Computed values

At the r²SCAN level, IrGe4 (space group P3121) shows a shear modulus of 69 GPa and a Young's modulus of 174 GPa.

According to r2SCAN+rVV10, Y6CuBi2 (space group P-62m) has a shear modulus of 35.2 GPa, a Young's modulus of 88.4 GPa, a Poisson ratio of 0.26, a density of 6.67 g/cm³, a hydrostatic bulk modulus of 60.1 GPa and a universal anisotropy index of 0.31.

At the r2SCAN+rVV10 level, NH4AsO2 (space group P21/c) shows a shear modulus of 15.7 GPa, a Young's modulus of 39.2 GPa, a Poisson ratio of 0.25, a density of 2.81 g/cm³, a hydrostatic bulk modulus of 22.1 GPa and a universal anisotropy index of 1.3.

At the r2SCAN+U+rVV10 level, TiBr2F (space group Immm) shows a shear modulus of 20.7 GPa, a Young's modulus of 50.7 GPa, a Poisson ratio of 0.22, a density of 4.06 g/cm³, a hydrostatic bulk modulus of 21.4 GPa and a universal anisotropy index of 4.8.

At the r2SCAN+rVV10 level, C13H14Cl2CoN2 (space group P21/m) shows a shear modulus of 3.2 GPa, a Young's modulus of 8.8 GPa, a Poisson ratio of 0.38, a density of 1.66 g/cm³, a hydrostatic bulk modulus of 11.9 GPa and a universal anisotropy index of 3.7.

According to r²SCAN, TiZr2Ba3O9 (space group P-3m1) has a shear modulus of 105 GPa, a Young's modulus of 260 GPa, a Poisson ratio of 0.24, a density of 6.17 g/cm³, a hydrostatic bulk modulus of 168 GPa and a universal anisotropy index of 0.01.

According to r2SCAN+rVV10, Ti3B3N (space group Cmcm) has a shear modulus of 196 GPa and a Young's modulus of 467 GPa.

At the r2SCAN+rVV10 level, Al5CuTe8 (space group C2) shows a shear modulus of 22.6 GPa, a Young's modulus of 56.5 GPa, a Poisson ratio of 0.25, a density of 4.80 g/cm³, a hydrostatic bulk modulus of 37.9 GPa and a universal anisotropy index of 0.75.

At the r²SCAN level, PtCrTi2 (space group Fm-3m) shows a shear modulus of 80.6 GPa, a Young's modulus of 213 GPa, a Poisson ratio of 0.32, a density of 9.83 g/cm³, a hydrostatic bulk modulus of 202 GPa and a universal anisotropy index of 0.60.

According to r²SCAN, Rh6TiZr5 (space group C2/m) has a shear modulus of 59.2 GPa, a Young's modulus of 160 GPa, a Poisson ratio of 0.35, a density of 8.86 g/cm³, a hydrostatic bulk modulus of 176 GPa and a universal anisotropy index of 0.62.

According to r²SCAN, Hg3Cu6Sb4S12 (space group R3) has a shear modulus of 24.1 GPa, a Young's modulus of 63.6 GPa, a Poisson ratio of 0.32, a density of 5.66 g/cm³, a hydrostatic bulk modulus of 58.5 GPa and a universal anisotropy index of 0.76. In experiments on it, the density is 5.88 g/cm³ (gruzdevite, calculated from X-ray cell).

At the r²SCAN level, Ni2Ti2GeSb (space group I-42d) shows a shear modulus of 79.9 GPa, a Young's modulus of 203 GPa, a Poisson ratio of 0.27, a density of 7.05 g/cm³, a hydrostatic bulk modulus of 148 GPa and a universal anisotropy index of 0.02.

At the r2SCAN+U level, CuRb4Si2O7 (space group P-1) shows a shear modulus of 17 GPa and a Young's modulus of 45 GPa.

According to r2SCAN+U, ReCoSr2O6 (space group P21/c) has a shear modulus of 57.9 GPa, a Young's modulus of 154 GPa, a Poisson ratio of 0.33, a density of 6.93 g/cm³, a hydrostatic bulk modulus of 148 GPa and a universal anisotropy index of 0.26.

According to r²SCAN, Rh3Tb2Si5 (space group C2/c) has a shear modulus of 74.3 GPa, a Young's modulus of 193 GPa, a Poisson ratio of 0.30, a density of 7.82 g/cm³, a hydrostatic bulk modulus of 158 GPa and a universal anisotropy index of 0.28.

According to r²SCAN, Ti3W13 (space group R-3m) has a shear modulus of 107 GPa and a Young's modulus of 285 GPa.

At the r2SCAN+rVV10 level, Al4K2GeSiAs2 (space group P3m1) shows a shear modulus of 32 GPa and a Young's modulus of 78 GPa.

At the r²SCAN level, CsScH2P2O8 (space group P21/c) shows a shear modulus of 28.6 GPa, a Young's modulus of 71.3 GPa, a Poisson ratio of 0.24, a density of 3.39 g/cm³, a hydrostatic bulk modulus of 45.9 GPa and a universal anisotropy index of 0.54.

At the r²SCAN level, GaY3Si (space group Cmmm) shows a shear modulus of 47.0 GPa, a Young's modulus of 116 GPa, a Poisson ratio of 0.23, a density of 4.92 g/cm³, a hydrostatic bulk modulus of 71.5 GPa and a universal anisotropy index of 0.41.

According to r²SCAN, Ni7Ta2 (space group C2/m) has a shear modulus of 96.8 GPa, a Young's modulus of 257 GPa, a Poisson ratio of 0.33, a density of 12.1 g/cm³, a hydrostatic bulk modulus of 250 GPa and a universal anisotropy index of 1.9.

According to r²SCAN, Mg4SrGe3 (space group P4/mmm) has a shear modulus of 44 GPa and a Young's modulus of 103 GPa.

According to r²SCAN, Ag6MoF12 (space group R-3) has a shear modulus of 4.4 GPa, a Young's modulus of 12.8 GPa, a Poisson ratio of 0.45, a density of 5.42 g/cm³, a hydrostatic bulk modulus of 40.3 GPa and a universal anisotropy index of 2.4.

At the r²SCAN level, Al2CaO4 (space group P21/c) shows a shear modulus of 48.7 GPa, a Young's modulus of 124 GPa, a Poisson ratio of 0.27, a density of 3.00 g/cm³, a hydrostatic bulk modulus of 87.3 GPa and a universal anisotropy index of 0.39. Experiment gives it a density of 2.98 g/cm³ (printed as relative density).

According to r²SCAN, MoRu3 (space group Pmm2) has a shear modulus of 171 GPa, a Young's modulus of 436 GPa, a Poisson ratio of 0.27, a density of 11.8 g/cm³, a hydrostatic bulk modulus of 317 GPa and a universal anisotropy index of 0.05.